Simulation summary

Compound; Symmetry; Method; Remark; Result
Ca₂SiGeO₆; Fm-3m; rigid-ion Morse (force field); -; "unit-cell volume 403.2 Å³; number of formula units Z 4"
Ca3Cu3Si4; Cmcm; DFT-r2SCAN; -; "unit-cell volume 759.2 Å³; number of atoms in the cell 40; volume per atom 18.98 Å³"
2H-GaS; -; HSE06+D3; -; unit-cell volume (8 atoms) 175.8 Å³
ZrTa₂NbN₄; P2/m; DFT-PBEsol; -; "unit-cell volume 86.06 Å³; number of formula units Z 1; volume per atom 10.76 Å³"
InPd₂BiSb₂; R3m; PET-OMat-S (machine-learned potential); -; "unit-cell volume (hexagonal axes, 18 atoms) 439.4 Å³; volume per atom 24.41 Å³"
B2 TiCo; -; r2SCANh; -; unit-cell volume (2 atoms) 27.10 Å³
Mg₂PbGeBi₄; I-4; DFT-PBEsol; -; unit-cell volume (16 atoms) 582.3 Å³
Au₂Ag₃; P2/m; SevenNet-l3i5 (machine-learned potential); -; "unit-cell volume 180.9 Å³; number of formula units Z 2"
NaBaBi; Pnma; DFT-PBE; -; "unit-cell volume 450.7 Å³; number of atoms in the cell 12"
Nb₄VSe₈; P6₃/mmc; DFT-PBEsol; -; unit-cell volume (26 atoms) 512.5 Å³
TiV₂O₃; P4/mmm; DFT-r2SCAN; -; "unit-cell volume (Z = 1) 62.28 Å³; volume per atom 10.38 Å³"
BaSrHf2O6; Fm-3m; PW91; -; "unit-cell volume 580.8 Å³; number of formula units Z 4; volume per atom 14.52 Å³"
Co₂B; I4/mcm; RPBE; -; "unit-cell volume 107.2 Å³; number of formula units Z 4; volume per atom 8.930 Å³"
HfFe; Pm-3m; DFT-r2SCAN; -; "unit-cell volume (Z = 1) 30.74 Å³; volume per atom 15.37 Å³"
Zr₄NiGa; P4/mcc; PET-OMat-S (machine-learned potential); -; unit-cell volume (12 atoms) 233.2 Å³
MoSeTe; P6₃mc; PET-OMat-S+D3(BJ) (machine-learned potential); -; "unit-cell volume 130.7 Å³; number of atoms in the cell 6"
WC-type VN; P-6m2; DFT-PBE; -; "unit-cell volume (Z = 1) 17.24 Å³; volume per atom 8.620 Å³"
CdVF₄; P2/c; r2SCAN+U; -; "unit-cell volume 163.2 Å³; number of atoms in the cell 12"
Ni₂RuRe₃O₁₁F; Amm2; PBE0; -; "unit-cell volume 387.7 Å³; number of atoms in the cell 36; volume per atom 10.77 Å³"
ZrRuFeSn; P4₂/mmc; DFT-r2SCAN; -; "unit-cell volume 127.1 Å³; number of atoms in the cell 8"
LiCdAlS₃; Cm; DFT-HSE06; -; unit-cell volume (Z = 2) 257.8 Å³
Sn₂GeSi; P3m1; DFT (LDA); -; "unit-cell volume 106.0 Å³; number of formula units Z 1; volume per atom 26.50 Å³"
KPb₂Cl₅; P2₁/c; MS2; it relaxed far from the starting structure; unit-cell volume (Z = 4) 881.6 Å³
BiSb3S4Se2; Cm; HSE06+D3(BJ); -; "unit-cell volume 488.6 Å³; number of formula units Z 2"
NiZnSb; F-43m; DFT-PBEsol; -; "unit-cell volume 199.9 Å³; number of formula units Z 4"
La₂PtAs₂; P6₃/mmc; N12; -; unit-cell volume (Z = 2) 243.8 Å³
SrAg; R-3m; vdW-DF-C09; -; unit-cell volume (hexagonal axes, 12 atoms) 407.5 Å³
IrSb₂; P2₁/c; DFT-r2SCAN; -; "unit-cell volume (Z = 4) 268.5 Å³; volume per atom 22.37 Å³"
RbAuCl3; C2/m; DFT-PBEsol; -; "unit-cell volume 568.8 Å³; number of atoms in the cell 20"
orthorhombic Ba₂LaCu₃O₇; -; PET-OMat-S (machine-learned potential); -; unit-cell volume (Z = 1) 185.0 Å³
Co3In3P4; P1; r2SCAN+rVV10; -; "unit-cell volume (80 atoms) 1398 Å³; volume per atom 17.48 Å³"
Nb3WMo6; P21/m; PET-OMAD-S (machine-learned potential); -; unit-cell volume (20 atoms) 318.8 Å³